## YSrSi in #129
DFT (PBEsol) results
cell volume V: 176.3 Å³
number of formula units Z: 2

## NbMoSe4 in P-6m2
rev-vdW-DF2 results
cell volume V (Z = 1): 127.2 Å³

## Hf2CN in #141
PET-OMat-S (machine-learned potential) results
unit cell volume (Z = 4): 193.8 Å³

## Pb3CdSe4 in #221
HSE06 hybrid DFT results
unit cell volume (Z = 1): 223.0 Å³

## Zn15HgGe15Sb32Po in #81
HSEsol results
volume of the unit cell (64 atoms): 1822 Å³

## BaCuSb in P63/mmc
r2SCAN meta-GGA results
volume of the conventional unit cell: 175.3 Å³
number of atoms in the cell: 6

## Cu2OSe in #5
DFT-LDA results
unit-cell volume: 113.2 Å³
number of atoms in the cell: 8

## Ba4Sr3MgGe4 in Pm
HSE06 hybrid DFT results
unit cell volume (12 atoms): 416.7 Å³
volume per atom: 34.73 Å³